Computed values

Compound & Symmetry & Theory & Remark & Cell volume (Z = 2) [Å³] & Volume per atom [Å³] \\
\hline
MnGa4 & Im-3m & DFT-r2SCAN & not the ground state & 170.7 & 17.07 \\